Crystal & Symmetry & Theory & Result \\
\hline
SrPtGa2Ge & Imm2 & r2SCAN meta-GGA & average Bader volume of Sr 18.3 Å^3; average Bader volume of Pt 25.2 Å^3; average Bader volume of Ga 17.6 Å^3; average Bader volume of Ge 21.3 Å^3 \\
orthorhombic LiSrIn2Cl5 & Cmc21 & r²SCAN+rVV10 & average Bader volume of Li 3.7 Å^3; average Bader volume of Sr 18.7 Å^3; average Bader volume of In 29.2 Å^3; average Bader volume of Cl 33.0 Å^3 \\
monoclinic Li2DyTmSe4 & P2/m & r2SCAN meta-GGA & average Bader volume of Li 4.1 Å^3; average Bader volume of Dy 16.1 Å^3; average Bader volume of Tm 15.0 Å^3; average Bader volume of Se 35.7 Å^3 \\
monoclinic HfPdAu6 & C2/m & r2SCAN meta-GGA & average Bader volume of Hf 12.5 Å^3; average Bader volume of Pd 15.9 Å^3; average Bader volume of Au 18.5 Å^3 \\
hexagonal Pd2SbTe2 & P63/mmc & r²SCAN+rVV10 & average Bader volume of Pd 18.3 Å^3; average Bader volume of Sb 21.6 Å^3; average Bader volume of Te 28.1 Å^3 \\
Rb2BiCu3F12 & C2/m & r²SCAN+U & average Bader volume of Rb 25.4 Å^3; average Bader volume of Bi 16.2 Å^3; average Bader volume of Cu 8.8 Å^3; average Bader volume of F 14.2 Å^3 \\
ThPt2Ge2 & P4/nmm & r2SCAN meta-GGA & average Bader volume of Th 21.9 Å^3; average Bader volume of Pt 21.9 Å^3; average Bader volume of Ge 14.8 Å^3 \\
rhombohedral V2Te3 & R-3c & r2SCAN meta-GGA & average Bader volume of V 12.1 Å^3; average Bader volume of Te 33.9 Å^3 \\
monoclinic Cs2SnH4F10 & P21/c & r2SCAN meta-GGA & average Bader volume of Cs 35.2 Å^3; average Bader volume of Sn 9.3 Å^3; average Bader volume of H 1.0 Å^3; average Bader volume of F 17.2 Å^3 \\
orthorhombic Hf6VRh5 & Pmmn & r2SCAN meta-GGA & average Bader volume of Hf 14.0 Å^3; average Bader volume of V 14.5 Å^3; average Bader volume of Rh 22.4 Å^3 \\
tetragonal BaRu2Ge2 & I4/mmm & r2SCAN meta-GGA & average Bader volume of Ba 25.7 Å^3; average Bader volume of Ru 20.2 Å^3; average Bader volume of Ge 20.2 Å^3 \\
orthorhombic Sr2AlSbTe5 & Cmc21 & r²SCAN+rVV10 & average Bader volume of Sr 20.8 Å^3; average Bader volume of Al 8.6 Å^3; average Bader volume of Sb 25.0 Å^3; average Bader volume of Te 44.4 Å^3 \\
Ti5RhPt2 & P-4m2 & r2SCAN meta-GGA & average Bader volume of Ti 10.8 Å^3; average Bader volume of Rh 20.1 Å^3; average Bader volume of Pt 24.7 Å^3 \\
rhombohedral Li2SrZn2Ge2 & R-3m & r2SCAN meta-GGA & average Bader volume of Li 3.7 Å^3; average Bader volume of Sr 20.1 Å^3; average Bader volume of Zn 21.1 Å^3; average Bader volume of Ge 33.0 Å^3 \\
orthorhombic Au3Al & Pmmn & r2SCAN meta-GGA & average Bader volume of Au 19.8 Å^3; average Bader volume of Al 7.6 Å^3 \\
Ca2Ni3PtP4 & P-4m2 & r2SCAN meta-GGA & average Bader volume of Ca 12.1 Å^3; average Bader volume of Ni 12.3 Å^3; average Bader volume of Pt 19.8 Å^3; average Bader volume of P 17.2 Å^3 \\